First-principles data

formula  space group  functional  result
Ir2Pd  I4/mmm, tetragonal  PET-MAD-S 1.6 (machine-learned potential)  unit cell volume (6 atoms) 86.64 Å³
Te  P3121  DFT-LDA  cell volume 93.00 Å³; number of atoms in the cell 3
Be11Al2C7  R3m, rhombohedral  r²SCAN  cell volume V (hexagonal axes, Z = 3) 453.6 Å³
Ca5Ge2N6  C2/c  r²SCAN  volume of the unit cell (Z = 4) 782.1 Å³
Rb2AgCoCl6  P-3m1  PET-OMat-S (machine-learned potential)  conventional cell volume 292.1 Å³; number of formula units Z 1; volume per atom 29.21 Å³
Ga2AlN3  P3m1, trigonal  PET-MAD-S 1.6 (machine-learned potential)  unit cell volume (12 atoms) 132.7 Å³
ZnIr2Ga  Fm-3m  MACE-MPA-0 (machine-learned potential)  conventional cell volume 223.6 Å³; number of formula units Z 4; volume per atom 13.97 Å³
silicon carbide  P3m1, trigonal  PET-OMAD-S (machine-learned potential)  volume of the unit cell 64.27 Å³; number of formula units Z 3